Ge₂NdNi (space group No. 63), (110) slab, spin-restricted
functional: r2SCAN
surface energy γ: 1.22 J/m²

tetragonal LaOF (space group P4/nmm), electrons
functional: HSE06 with spin–orbit coupling
thermopower at 600 K for a doping level of 1e+18 cm⁻³: -830 μV/K
thermopower at 600 K for a doping level of 1e+19 cm⁻³: -632 μV/K
thermopower at 600 K for a doping level of 1e+20 cm⁻³: -434 μV/K
thermopower at 600 K for a doping level of 1e+21 cm⁻³: -235 μV/K

FrK2Au3Bi2 (space group R-3m)
functional: r2SCAN shifted to the HSE06 gap with spin–orbit coupling
calculated absorption onset relative to the band gap: 0.12 eV
photon energy at which the direct absorption coefficient reaches 10 μm⁻¹: 1.62 eV
direct optical absorption coefficient α at λ = 589 nm: 38 per μm
limiting efficiency of a 0.5-micrometre-thick solar cell based on the direct absorption spectrum: 27.3 %

PbPtSeTe (space group No. 31)
functional: rVV10
lowest zone-center optical phonon frequency (negative if imaginary): 29.38 1/cm

MgPd5As (space group P4/mmm)
functional: r2SCAN
principal component of the electric field gradient at the magnesium site: -0.11 ×10²¹ V/m²
quadrupole asymmetry parameter for magnesium: 0.00
size of the Mg NMR quadrupolar coupling CQ: 0.533 MHz
highest nuclear quadrupole resonance frequency of magnesium: 0.160 MHz
principal component of the electric field gradient at the arsenic site: 0.98 ×10²¹ V/m²
quadrupole asymmetry parameter for arsenic: 0.00

α-BiO₅PbV, uniaxially strained by -0.5% along [001]
functional: PBEsol
static relative permittivity: 24.1

Al₃Th (space group No. 194), (101̄1) slab
functional: r2SCAN
work function Φ: 3.97 eV

HgH2SCl2 (space group Cmc21)
functional: r2SCAN+rVV10
n(Cl 3p) per atom summed over filled states: 5.6
occupied Cl 3p band centre relative to the VBM: -1.22 eV

RaCuCmO₂(BO₃) (space group No. 100)
functional: r2SCAN+U
energy above the convex hull: 0.0 meV per atom
density: 8.87 g/cc
net magnetic moment: 0.00 μB per formula unit
formation energy per atom including spin-orbit coupling: -2.684 eV per atom

InAl3N4 (space group R3m)
functional: DD-r2SCANH
calculated minimum direct energy gap: 3.018 eV

Ba₂LaO₆Ta (space group No. 12), -2% isotropic strain within the (001) plane
functional: r2SCAN+D3(BJ)
static relative permittivity: 30.9
lab value: unstrained Ba2LaO6Ta (phase not stated): static permittivity 37.1 (ceramic, microwave frequency)

Ag3TiF7 (space group R3m)
functional: r2SCAN
elastic stiffness constant C11: 91.3 GPa
elastic stiffness constant C12: 53.9 GPa
elastic stiffness constant C13: 59.0 GPa
elastic stiffness constant C33: 111 GPa
elastic stiffness constant C44: 20.5 GPa
elastic stiffness constant C14: 7.1 GPa